| Compound | Symmetry | Method | Result |
|---|---|---|---|
| GaInSe3 | R3m, No. 160 | BEEF-vdW | cell volume (hexagonal axes) 390.0 Å³; number of atoms in the cell 15; volume per atom 26.00 Å³ |
| Na3CeCr2Se6 | C2/m | r2SCAN | cell volume 553.7 Å³; number of atoms in the cell 24; volume per atom 23.07 Å³ |
| CdPbRh | Pnma, No. 62 | r2SCAN | cell volume 245.0 Å³; number of formula units Z 4; volume per atom 20.42 Å³ |
| CsO2Sb | C2/c, No. 15 | HSE06 | cell volume (Z = 4) 395.5 Å³ |